crystal; space group; theory; result
Sn5AsTe4; I4; r2SCAN+rVV10; "E_hull 26 meV/atom; E_coh 3.26 eV atom⁻¹; total density of states (TDOS) at EF 0.35 per eV per atom; unrenormalized Sommerfeld coefficient γ0 8.3 mJ/(mol K²); crystal density 6.54 g/cm³; ΔHf (incl. SOC) -0.210 eV atom⁻¹"
BaAu2SnGe; No. 129; r2SCAN; "E_hull 7 meV/atom; E_coh 3.78 eV atom⁻¹; total density of states (TDOS) at EF 0.45 per eV per atom; unrenormalized Sommerfeld coefficient γ0 5.25 mJ/(mol K²); crystal density 9.76 g/cm³; ΔHf (incl. SOC) -0.592 eV atom⁻¹"
La3RuAu; No. 62; r2SCAN; "E_hull 0.0 meV/atom; E_coh 4.87 eV atom⁻¹; total density of states (TDOS) at EF 0.68 per eV per atom; unrenormalized Sommerfeld coefficient γ0 8.00 mJ/(mol K²); crystal density 8.19 g/cm³; ΔHf (incl. SOC) -0.570 eV atom⁻¹"
Sr2Pd12Ge7; No. 174; r2SCAN; "E_hull 8 meV/atom; E_coh 4.44 eV atom⁻¹; total density of states (TDOS) at EF 0.48 per eV per atom; unrenormalized Sommerfeld coefficient γ0 23.5 mJ/(mol K²); crystal density 9.12 g/cm³"
NbRhIn; No. 194; r2SCAN; "E_hull 24 meV/atom; E_coh 5.14 eV atom⁻¹; total density of states (TDOS) at EF 0.41 per eV per atom; unrenormalized Sommerfeld coefficient γ0 2.88 mJ/(mol K²); crystal density 10.11 g/cm³"
La3Ru2B2N3; No. 139; r2SCAN; "E_hull 12 meV/atom; E_coh 6.25 eV atom⁻¹; total density of states (TDOS) at EF 0.34 per eV per atom; unrenormalized Sommerfeld coefficient γ0 8.0 mJ/(mol K²); crystal density 7.60 g/cm³"
Sr3Pd3Zn8; No. 71; r2SCAN; "E_hull 50 meV/atom; E_coh 2.51 eV atom⁻¹; total density of states (TDOS) at EF 0.40 per eV per atom; unrenormalized Sommerfeld coefficient γ0 13.2 mJ/(mol K²); crystal density 6.60 g/cm³"
Sc4GaC2Bi; No. 187; r2SCAN; "E_hull 26 meV/atom; E_coh 5.27 eV atom⁻¹; total density of states (TDOS) at EF 0.25 per eV per atom; unrenormalized Sommerfeld coefficient γ0 4.80 mJ/(mol K²); crystal density 5.56 g/cm³; ΔHf (incl. SOC) -0.701 eV atom⁻¹"
Ba3Sn4Ge2; No. 12; r2SCAN; "E_hull 15 meV/atom; E_coh 3.65 eV atom⁻¹; total density of states (TDOS) at EF 0.03 per eV per atom; unrenormalized Sommerfeld coefficient γ0 0.63 mJ/(mol K²); crystal density 5.72 g/cm³; ΔHf (incl. SOC) -0.661 eV atom⁻¹"
Ni14PtGe; No. 38; r2SCAN; "E_hull 51 meV/atom; E_coh 4.70 eV atom⁻¹; total density of states (TDOS) at EF 1.04 per eV per atom; unrenormalized Sommerfeld coefficient γ0 39.0 mJ/(mol K²); crystal density 10.19 g/cm³; ΔHf (incl. SOC) -0.032 eV atom⁻¹"
Sc2PdCuAl4; Amm2; r2SCAN; "E_hull 0.0 meV/atom; E_coh 4.46 eV atom⁻¹; total density of states (TDOS) at EF 0.30 per eV per atom; unrenormalized Sommerfeld coefficient γ0 5.60 mJ/(mol K²); crystal density 4.56 g/cm³"
Sc2Pd3Cu4; No. 12; r2SCAN; "E_hull 82 meV/atom; E_coh 4.45 eV atom⁻¹; total density of states (TDOS) at EF 0.48 per eV per atom; unrenormalized Sommerfeld coefficient γ0 10.26 mJ/(mol K²); crystal density 8.45 g/cm³"
UNpIr6; No. 123; r2SCAN; "E_hull 0.0 meV/atom; E_coh 7.19 eV atom⁻¹; total density of states (TDOS) at EF 0.57 per eV per atom; unrenormalized Sommerfeld coefficient γ0 10.80 mJ/(mol K²); crystal density 20.51 g/cm³; ΔHf (incl. SOC) -0.667 eV atom⁻¹"
La4AgO7; No. 12; r2SCAN; "E_hull 12 meV/atom; E_coh 6.32 eV atom⁻¹; total density of states (TDOS) at EF 0.05 per eV per atom; unrenormalized Sommerfeld coefficient γ0 1.4 mJ/(mol K²); crystal density 6.80 g/cm³"
HfTa2Mo3; No. 123; r2SCAN; "E_hull 67 meV/atom; E_coh 6.63 eV atom⁻¹; total density of states (TDOS) at EF 1.06 per eV per atom; unrenormalized Sommerfeld coefficient γ0 14.94 mJ/(mol K²); crystal density 13.38 g/cm³; ΔHf (incl. SOC) -0.115 eV atom⁻¹"
SrAm3V4O16; No. 115; r2SCAN; "E_hull 0.0 meV/atom; E_coh 5.99 eV atom⁻¹; total density of states (TDOS) at EF 0.39 per eV per atom; unrenormalized Sommerfeld coefficient γ0 22.3 mJ/(mol K²); crystal density 6.22 g/cm³; ΔHf (incl. SOC) -2.990 eV atom⁻¹"
BaPt2Bi2; No. 11; r2SCAN+rVV10; "E_hull 0.0 meV/atom; E_coh 4.60 eV atom⁻¹; total density of states (TDOS) at EF 0.50 per eV per atom; unrenormalized Sommerfeld coefficient γ0 5.95 mJ/(mol K²); crystal density 12.09 g/cm³; ΔHf (incl. SOC) -0.607 eV atom⁻¹"
RhPdInSn; F-43m; r2SCAN; "E_hull 118 meV/atom; E_coh 4.21 eV atom⁻¹; total density of states (TDOS) at EF 0.43 per eV per atom; unrenormalized Sommerfeld coefficient γ0 4.08 mJ/(mol K²); crystal density 10.66 g/cm³; ΔHf (incl. SOC) -0.407 eV atom⁻¹"
La2Cu2Ga; No. 71; r2SCAN; "E_hull 48 meV/atom; E_coh 4.04 eV atom⁻¹; total density of states (TDOS) at EF 0.95 per eV per atom; unrenormalized Sommerfeld coefficient γ0 11.15 mJ/(mol K²); crystal density 7.18 g/cm³"
Sr2IrGa2; No. 12; r2SCAN; "E_hull 29 meV/atom; E_coh 3.82 eV atom⁻¹; total density of states (TDOS) at EF 0.54 per eV per atom; unrenormalized Sommerfeld coefficient γ0 6.40 mJ/(mol K²); crystal density 6.56 g/cm³; ΔHf (incl. SOC) -0.531 eV atom⁻¹"
BaSr2In2; No. 127; r2SCAN; "E_hull 57 meV/atom; E_coh 2.52 eV atom⁻¹; total density of states (TDOS) at EF 0.58 per eV per atom; unrenormalized Sommerfeld coefficient γ0 6.85 mJ/(mol K²); crystal density 4.83 g/cm³"
V3AlB4; Pmmm; r2SCAN; "E_hull 53 meV/atom; E_coh 6.01 eV atom⁻¹; total density of states (TDOS) at EF 0.45 per eV per atom; unrenormalized Sommerfeld coefficient γ0 8.48 mJ/(mol K²); crystal density 5.02 g/cm³"
La4NiAl12; No. 229; r2SCAN; "E_hull 114 meV/atom; E_coh 4.15 eV atom⁻¹; total density of states (TDOS) at EF 0.28 per eV per atom; unrenormalized Sommerfeld coefficient γ0 11.1 mJ/(mol K²); crystal density 4.44 g/cm³"
Ca8ZnIn2; No. 12; r2SCAN; "E_hull 10 meV/atom; E_coh 2.40 eV atom⁻¹; total density of states (TDOS) at EF 0.39 per eV per atom; unrenormalized Sommerfeld coefficient γ0 10.2 mJ/(mol K²); crystal density 2.83 g/cm³"
La2CuZnAs2O2; P-4m2; r2SCAN; "E_hull 11 meV/atom; E_coh 5.08 eV atom⁻¹; total density of states (TDOS) at EF 0.26 per eV per atom; unrenormalized Sommerfeld coefficient γ0 4.96 mJ/(mol K²); crystal density 6.57 g/cm³"
MgZrAgAu; No. 216; r2SCAN; "E_hull 0.0 meV/atom; E_coh 3.83 eV atom⁻¹; total density of states (TDOS) at EF 0.41 per eV per atom; unrenormalized Sommerfeld coefficient γ0 3.84 mJ/(mol K²); crystal density 9.31 g/cm³; ΔHf (incl. SOC) -0.429 eV atom⁻¹"
MoPt6Cu; No. 123; r2SCAN; "E_hull 0.0 meV/atom; E_coh 5.71 eV atom⁻¹; total density of states (TDOS) at EF 0.63 per eV per atom; unrenormalized Sommerfeld coefficient γ0 12.00 mJ/(mol K²); crystal density 18.64 g/cm³; ΔHf (incl. SOC) -0.248 eV atom⁻¹"
HfTcRuSb; F-43m; r2SCAN; "E_hull 0.0 meV/atom; E_coh 5.89 eV atom⁻¹; total density of states (TDOS) at EF 0.007 per eV per atom; unrenormalized Sommerfeld coefficient γ0 0.068 mJ/(mol K²); crystal density 12.55 g/cm³; ΔHf (incl. SOC) -0.524 eV atom⁻¹"
La2PdZn4Ge3; P-4m2; r2SCAN; "E_hull 51 meV/atom; E_coh 3.55 eV atom⁻¹; total density of states (TDOS) at EF 0.37 per eV per atom; unrenormalized Sommerfeld coefficient γ0 8.8 mJ/(mol K²); crystal density 7.39 g/cm³"
ordered Cs0.5Rb0.5PdO2; No. 38; r2SCAN; "E_hull 51 meV/atom; E_coh 3.58 eV atom⁻¹; total density of states (TDOS) at EF 0.15 per eV per atom; unrenormalized Sommerfeld coefficient γ0 1.44 mJ/(mol K²); crystal density 4.51 g/cm³"
Ca6ZnAl; I4/mmm; r2SCAN; "E_hull 31 meV/atom; E_coh 2.31 eV atom⁻¹; total density of states (TDOS) at EF 0.70 per eV per atom; unrenormalized Sommerfeld coefficient γ0 13.12 mJ/(mol K²); crystal density 2.04 g/cm³"
Hf2N; I41/amd; r2SCAN; "E_hull 40 meV/atom; E_coh 7.16 eV atom⁻¹; total density of states (TDOS) at EF 0.43 per eV per atom; unrenormalized Sommerfeld coefficient γ0 3.06 mJ/(mol K²); crystal density 13.21 g/cm³; ΔHf (incl. SOC) -1.321 eV atom⁻¹"